## YSH (space group P-6m2)
DFT-LDA results
unit cell volume (Z = 1): 42.68 Å³

## V2Al (space group Fmmm)
AM05 results
volume of the unit cell (Z = 4): 164.5 Å³

## HfZr2RuN4 (space group I4/mmm)
GGA-PBEsol results
cell volume: 180.1 Å³
number of formula units Z: 2

## Ta3NbN4 (space group C2)
GGA-PBEsol results
volume of the unit cell: 170.5 Å³
number of formula units Z: 2

## YbZnH3 (space group Pm-3m)
r²SCAN results
conventional cell volume (Z = 1): 51.40 Å³
volume per atom: 10.28 Å³

## Pt3PdFe3 (space group R3)
PET-OMat-S (machine-learned potential) results
unit cell volume (hexagonal axes, 21 atoms): 300.0 Å³

## ordered In0.75Al0.25As0.25P0.5Sb0.25 (space group Ima2)
PET-MAD-S 1.6 (machine-learned potential) results
volume of the conventional unit cell: 869.7 Å³
number of atoms in the cell: 32

## WCuAl10 (space group R-3)
GGA-PBEsol results
cell volume (hexagonal axes): 551.7 Å³
number of formula units Z: 3

## tetragonal barium tungstate
DFT-LDA results
conventional cell volume (24 atoms): 378.8 Å³

## Ni12SiB5 (space group Immm)
r²SCAN results
unit cell volume: 325.1 Å³
number of formula units Z: 2

## Ga2SiO5 (space group Pnma)
GFN1-xTB (tight binding) results
volume of the unit cell: 390.8 Å³
number of atoms in the cell: 32

## SrCuZnGa (space group R3m)
r²SCAN results
unit cell volume (hexagonal axes, 12 atoms): 262.3 Å³
volume per atom: 21.86 Å³

## La3InGa (space group Fmmm)
DFT-LDA results
volume of the unit cell: 1137 Å³
number of formula units Z: 8
volume per atom: 28.43 Å³

## PtCu3 (space group P-6m2)
RPBE results
volume of the conventional unit cell: 54.20 Å³
number of atoms in the cell: 4
volume per atom: 13.55 Å³

## Bi4MnSe7 (space group C2/m)
r²SCAN+rVV10 results
conventional cell volume: 658.3 Å³
number of atoms in the cell: 24
volume per atom: 27.43 Å³

## OsIr3 (space group Cmmm)
GGA-PBEsol results
cell volume: 112.0 Å³
number of atoms in the cell: 8